| crystal | symmetry | method | remark | result |
|---|---|---|---|---|
| orthorhombic iron orthovanadate | Imma | r2SCAN+U | - | total spin moment 0.00 μB/formula unit |
| orthorhombic NiPtCoFe | Pmmm | PW91 | - | magnetic moment 5.45 μB per formula unit |
| Ti6ZnSb | P-6m2 | DFT-r2SCAN | the magnetic order is undecided | total magnetic moment 0.00 μB/formula unit |
| Cu15AgGa4 | P4/mmm | DFT-r2SCAN | - | magnetic moment per formula unit 0.00 μB |
| tetragonal V₃LiO₄ | I4/mmm | DFT-HSE06 | - | total spin moment 0.00 μB per formula unit |
| cubic Mg₃Dy | Fm3̄m | DFT-r2SCAN | 4f moments left out | magnetic moment 0.00 μB per formula unit |
| rhombohedral manganese(II) carbodiimide | R3̄m | DFT-r2SCAN | - | magnetic moment per formula unit 0.00 μB |
| trigonal Ti₆AgCs₅Se₂₇ | P31c | r2SCAN+rVV10 | - | magnetic moment 0.00 μB per formula unit |
| orthorhombic Rh₂Se₃ | Pbcn | DFT-r2SCAN | - | magnetic moment 0.00 μB per formula unit |
| Ba3EuTa2O9 | P-3m1 | DFT-r2SCAN | - | total magnetic moment per formula unit 7.00 μB |
| KCaMnCl5 | C2/c | r2SCAN+U+rVV10 | - | magnetic moment 5.00 μB per formula unit |
| alpha-calcium pentafluoroaluminate | - | DFT-r2SCAN | - | net moment per formula unit 0.00 μB |
| spinel mercury chromium selenide | - | HSE06+D3 | D3 may have made this false | net moment per formula unit 6.00 μB |
| TaW3Cu | P4/nmm | revTPSS | - | total magnetic moment per formula unit 0.00 μB |
| monoclinic CdCu₂SiSeS₃ | Cm | r2SCAN+rVV10 | - | magnetic moment 0.00 μB per formula unit |
| orthorhombic Ga₂PbTe₄ | Cccm | r2SCAN+rVV10 | - | total magnetic moment 0.00 μB per formula unit |
| orthorhombic lithium titanyl arsenate | Cmme | HSE06+D3 | - | total spin moment 0.00 μB per formula unit |
| orthorhombic Ru₄Ag₃Te₈SBr | Pmn2₁ | r2SCAN+rVV10 | - | net moment per formula unit 0.00 μB |
| NaAg2PS4 | I-42m | DFT-r2SCAN | - | magnetic moment per formula unit 0.00 μB |
| MoBr2Cl2 | C2/m | r2SCAN+rVV10 | other calculations of this phase find no net moment | net magnetic moment 1.0 μB/formula unit |
| Ni7SnO12 | R-3 | PBE+U | another spin order may be lower | net magnetic moment 8.0 μB per formula unit |
| Hf3VCN3 | I4mm | DFT (LDA) | not the ground state | total spin moment per formula unit 0.48 μB |
| Cr3C2 | Pnma | DFT-r2SCAN | - | total spin moment 0.00 μB per formula unit |
| tetragonal VLuNO | P4/mmm | LDA (VWN) | - | net moment 0.00 μB/formula unit |
| Lu2ZrS5 | Pnma | vdW-DF-cx | - | net magnetic moment 0.00 μB/formula unit |
| Dy2PbTe | I41/amd | r2SCAN+rVV10 | 4f moments left out | net magnetic moment 0.00 μB per formula unit |
| vacancy-ordered double perovskite rubidium hexabromoplatinate(IV) | Fm3̄m | DFT-r2SCAN | - | net magnetic moment 0.00 μB/formula unit |
| tetragonal Ni₂RhFe | P4/mmm | WC | - | total spin moment 4.85 μB/formula unit |
| tetragonal CdRb₂SiS₄ | I4̄2m | HSEsol | - | magnetic moment 0.00 μB per formula unit |
| tetragonal AgCsPoTe | P4/nmm | r2SCAN+rVV10 | - | total spin moment per formula unit 0.00 μB |
| rhombohedral In₂C₃N₆ | R3̄c | r2SCAN+rVV10 | - | net moment 0.00 μB/formula unit |
| tetragonal Al₄Na₃KSi₄O₁₆ | I4̄ | DFT-r2SCAN | - | total magnetic moment per formula unit 0.00 μB |